At the r2SCAN+U, Reuss's bound at 300 K level, MgMnO3 (R-3) shows a Reuss-averaged bulk modulus at 300 K from r2SCAN with a Hubbard U correction of 171.7 GPa.